Computed values

Ag2CdGeO4 (space group I-4), holes / r2SCAN + spin-orbit coupling (remark: The undoped crystal's own electrons and holes change the coefficient by 10 μV/K or more up to 10²⁰ per cm³ at 300 K, up to 10²⁰ at 600 K and up to 10²¹ at 900 K, and the second set's often at heavier doping and lower temperature too. Those values, of which some even have their sign reversed, hang on the overlap, and on giving electrons and holes the same relaxation time. r2SCAN can close a real gap. HSE06 gives these bands a gap of 0.83 eV) / maximum PF/τ at 300 K: 3.9 ×10¹⁰ W/(m K² s) / maximum PF/τ at 600 K: 9.8 ×10¹⁰ W/(m K² s) / maximum PF/τ at 900 K: 10 ×10¹⁰ W/(m K² s)
rhombohedral CoPtNiSi3 (11-20) (space group R3m), 7.4 Å thick / DFT (PBEsol) (remark: doubtful: the cells may differ in a second way, such as a distortion that only some of them made, so their differences needn't come from the stated change) / density of electronic states g(E) within roughly 0.2 eV on either side of the Fermi level: 0.552 states/eV per atom
cubic NaRa2O6Cl (space group Fm-3m) / HSE06 hybrid DFT / compression modulus: 88 GPa
monoclinic La6SnS5 (space group C2/m) / r2SCAN+rVV10 / average net Bader charge per La atom: 1.58 e / average net Bader charge per Sn atom: -1.77 e / average net Bader charge per S atom: -1.54 e